Calculated properties

According to r²SCAN, GaTa<sub>3</sub>C [Cmcm, #63] has a ρλ product of 19.1 10⁻¹⁶ Ω m², a resistivity times electron mean free path along the axis where the product is smallest of 15.3 10⁻¹⁶ Ω m², a ρλ figure of merit along the least favorable axis of 31.1 10⁻¹⁶ Ω m² and a spin polarization P of the electric current (P < 0 for minority spin) of 0.00 %.
At the r²SCAN level, Fe<sub>10</sub>MnTa<sub>9</sub>Sb<sub>10</sub> [P-4m2, #115] shows a ρλ product of 334.1 10⁻¹⁶ Ω m², a resistivity times electron mean free path along the axis where the product is smallest of 222.8 10⁻¹⁶ Ω m² and a spin polarization P of the electric current (P < 0 for minority spin) of 100 %.
According to r²SCAN, Zr<sub>5</sub>Si<sub>2</sub>Bi [I4/mcm, #140] has a ρλ product of 22.0 10⁻¹⁶ Ω m², a resistivity times electron mean free path along the axis where the product is smallest of 17.4 10⁻¹⁶ Ω m², a ρλ figure of merit along the least favorable axis of 25.4 10⁻¹⁶ Ω m² and a spin polarization P of the electric current (P < 0 for minority spin) of 0.00 %.